Computed values

tetragonal Rh3Ti2Zr (space group P4/mmm) | r2SCAN meta-GGA | unscreened Drude plasma energy 3.62 eV | minimum principal-axis bare plasma energy ħω_p,min 2.29 eV | lowest volume plasmon energy Ep 10.79 eV | LSPR quality factor −ε′/ε″ (λ = 633 nm) 0.06 | solar absorptance of an opaque sample 42 % | luminous transmittance of a 10 nm thick film 25 %
hexagonal Ag3Ni2O6(11-21) surface (space group P6_3/mcm) | r2SCAN meta-GGA | electron work function 5.82 eV
orthorhombic C5H9N2O8Tm (space group C222_1) | r²SCAN+rVV10 | average on-site harmonic force constant for nitrogen 899 N/m | average on-site harmonic force constant for hydrogen 235 N/m | average on-site harmonic force constant for thulium 257 N/m | average on-site harmonic force constant for carbon 939 N/m | average on-site harmonic force constant for oxygen 434 N/m
monoclinic Ag2FeS4Si (space group Pc), neutral S vacancy (site 3 of 4), supercell of 32 atoms | HSE06 hybrid DFT | total spin moment per cell 16 μB | maximum local spin moment 3.483 μB
orthorhombic Ca3Rh3Si2 (space group Pnma) | r2SCAN meta-GGA | product of resistivity and electron mean free path along the least favourable axis 48.1 ×10⁻¹⁶ Ω m²
cubic H6NaRuY (space group F-43m), (111) biaxial strain, ε = -1.6% | DFT (PBEsol) (remark: without LO-TO splitting) | highest phonon wavenumber at q = 0 (without LO–TO splitting) 1854 cm^-1
tetragonal AgGdTe2 (space group P-42_1m) | r²SCAN+rVV10 | formation enthalpy -1.06 eV/atom
rhombohedral AlGa2Pt4Y (space group R-3m) | r2SCAN meta-GGA | formation enthalpy -1.00 eV/atom
trigonal BaF6MnSn (space group P3) | r²SCAN+U | Mn quadrupolar coupling magnitude 49.0 MHz | highest pure quadrupole resonance frequency of manganese 14.7 MHz | electric field gradient Vzz at Sn -14.6 ×10²¹ V/m² | asymmetry parameter η of the Sn EFG tensor 0.00
trigonal Cu6MgZn5 (space group P-3m1) | r2SCAN meta-GGA | calculated density 7.92 g/cm³ | E_compound − E_competing phases 28 meV/atom | cohesive energy 2.80 eV/atom | DOS at EF 0.24 per eV per atom
orthorhombic Au6ScZr (space group Pmm2) | r2SCAN meta-GGA | shear modulus μ 45.9 GPa | E-modulus 125 GPa | Poisson's ratio 0.36 | calculated density 15.1 g/cm³ | incompressibility K 146 GPa | universal anisotropy index A^U 0.43
FeP4 (space group C2221), holes | HSE06 + SOC | Seebeck coefficient α for a doping density of 1e+18/cm³ at 600 K 662 uV/K | Seebeck coefficient α for a doping density of 1e+19/cm³ at 600 K 465 uV/K | Seebeck coefficient α for a doping density of 1e+20/cm³ at 600 K 276 uV/K | Seebeck coefficient α for a doping density of 1e+21/cm³ at 600 K 120 uV/K